Simulation summary

When ZnPt2Fe in Pmmm (magnetic ordering: 120° spiral) is calculated with AM05, the magnetic moment is 0.0 μB per atom.
When Co3La8 in R-3 is calculated with DFT-r2SCAN, the volume is 31 Å³ per atom.
When Sn interstitial migration in ordered Si0.5Ge0.5 (ordered zinc-blende, q=0) is calculated with DFT-r2SCAN, the migration barrier (in all three dimensions) is 1.19 eV.
When In4ZnMg2Sr in R-3m is calculated with DFT-r2SCAN, the formation energy is -0.2 eV per atom.
We ran DFT-r2SCAN on amorphous As5S76Se19 (remark: a learned potential made the glass) and found that its static dielectric constant is 5.199.
When SnS (Pnma) is measured, the formation enthalpy is -101.8 kJ/mol, or -0.5275 eV/atom (298 K). When π-tin monosulfide in P2_13 (NM calculation) is calculated with r²SCANh, the formation energy is -0.5 eV per atom.
We ran DFT-HSE06 on NiPdGe in P4/nmm (+1.5% equibiaxial strain in (110)) (remark: without LO-TO splitting) and found that its highest zone-center phonon is 301 cm⁻¹.
We ran DFT-HSE06 on the Sb_Al defect in aluminum antimonide and found that its transition level above valence band (+2/+1) is 0.56 eV, its transition level below conduction band (+2/+1) is 1.20 eV, its transition level above valence band (+1/0) is 0.98 eV and its transition level below conduction band (+1/0) is 0.78 eV.
We ran r²SCAN+rVV10 on GaCuTeSe in Cc and found that its formation energy is -0.4 eV per atom.
When PbLiPO4 in Pna2_1 is calculated with DFT-r2SCAN, the elastic constant (C44) is 44.2 GPa, the elastic constant (C55) is 31.4 GPa and the elastic constant (C66) is 26.3 GPa.
We ran DFT-r2SCAN on Zr4PtCu in P4/mmm and found that its permittivity at 633 nm (ε1) is -0.69 and its permittivity at 633 nm (ε2) is 31.
We ran DFT-r2SCAN on PdPt3Sc4O14 in R-3m and found that its bulk modulus is 223 GPa.
We ran DFT-r2SCAN on NiZr4Ge in I422 and found that its nearest neighbours (Ni–Ge) is 2.71 Å and its nearest neighbours (Zr–Ni) is 2.80 Å.
When ordered AlP0.75As0.25 in Pmm2 is calculated with DFT-r2SCAN (remark: without LO-TO splitting), the highest zone-center phonon is 440 cm⁻¹.
We ran r²SCAN+rVV10 on double-layer InSiSe3 and found that its normal stiffness is 46.3 GPa/nm, its shear stiffness is 11.4 GPa/nm and its gap between the layers' outermost nuclei is 3.26 Å.
When the (010) surface of MgGa5 in C2/m (8.0 Å film) is calculated with DFT-HSE06 (remark: doubtful: it includes the strain energy of another functional's geometry), the surface energy is 0.6 J/m².
We ran r²SCAN with HSE06 band edges on the v_Ir defect in InIrZrMg in F-43m and found that its unpaired electrons (charge +1) is 0.00, its unpaired electrons (charge 0) is 1 and its unpaired electrons (charge -1) is 0.00.
We ran DFT-r2SCAN on SbO(PO4) in P212121 and found that its formation energy is -1.9 eV per atom.
When ordered Cs0.6Rb0.4H in C2/m is calculated with DFT-HSE06, the calculated least direct gap is 3.31 eV and the calculated band gap with spin-orbit coupling is 3.26 eV.
When the P_Te defect in In3AgP2Te2 in P-4m2 (Δμ at the growth limit of lowest defect ΔH_f) is calculated with r²SCAN+rVV10 with HSE06 band edges, the formation energy with Fermi level at valence band top (charge 0) is 0.37 eV and the formation energy with Fermi level at valence band top (charge -1) is 1.00 eV.
When K2Na2HgSb2 in R-3m is calculated with r²SCAN+rVV10, the nearest neighbours (Hg–Sb) is 2.64 Å, the nearest neighbours (Na–Sb) is 3.34 Å and the nearest neighbours (K–Sb) is 3.45 Å.
When KNa2CuO2 in I4/mmm is calculated with DFT-PBEsol (remark: without LO-TO splitting), the highest zone-center phonon is 627 cm⁻¹.
We ran DFT-r2SCAN on ordered Ba0.5Sr0.5Sn in Pmc2_1 and found that its shear modulus is 21.2 GPa, its Young's modulus is 52.5 GPa, its Poisson ratio is 0.24, its density is 5.15 g/cm³, its hydrostatic bulk modulus is 33.4 GPa and its universal anisotropy index is 0.20.
We ran r²SCAN+rVV10 on neodymium bromide in Cmcm (at 300 kelvin) and found that its cubic forces at classical thermal displacements percent of harmonic is 18, its four phonon percent of heat carrying phonons scattering is 8 and its tunnelling percent of conductivity is 5.
When Pt3Sr4P in Pmm2 is calculated with DFT-PBEsol (remark: without LO-TO splitting), the highest zone-center phonon is 327 cm⁻¹.
When Fe6CoPt in P4/mmm is calculated with DFT-r2SCAN, the elastic constant (C11) is 341 GPa, the elastic constant (C12) is 98.3 GPa, the elastic constant (C13) is 157 GPa, the elastic constant (C33) is 285 GPa, the elastic constant (C44) is 120 GPa and the elastic constant (C66) is 65.3 GPa.
We ran r²SCAN+rVV10 on C20H28NiS6 in P-1 and found that its mean Bader basin volume (Ni) is 13.4 Å³, its mean Bader basin volume (C) is 9.3 Å³, its mean Bader basin volume (H) is 6.7 Å³ and its mean Bader basin volume (S) is 25.2 Å³.
We ran PBEsol+DMFT on Ir8Fe in I4/mmm and found that its largest lasting moment of a d shell in the paramagnet is 1.012 μB, its largest instantaneous moment of a d shell is 2.122 μB and its mass enhancement of the quasiparticles is 1.316.
We ran r²SCAN+rVV10 on Pd4Sr3Sb4 in Immm and found that its interband ε2 (0.5 eV) is 48, its interband ε2 (0.75 eV) is 22, its interband ε2 (1 eV) is 19, its interband ε2 (1.25 eV) is 11, its interband ε2 (1.5 eV) is 11 and its interband ε2 (2 eV) is 8.1.
We ran DFT-r2SCAN on Sc4Mg3S8 in C2/m and found that its electrons per atom (filled shells, Sc 3d) is 1.8, its electrons per atom (filled shells, S 3p) is 5.0 and its band centre from the Fermi level (filled shells, S 3p) is -4.82 eV.
When Zr6Fe2Zn in Immm is calculated with DFT-r2SCAN, the states at the Fermi level is 0.76 per eV per atom.
We ran r²SCAN with HSE06 band edges on the v_Bi defect in HfBi2CaO6 in R3 (3a (0, 0, 0.71), allowed μ_i giving the lowest defect ΔH_f) and found that its formation energy with Fermi level in mid gap is 0.19 eV.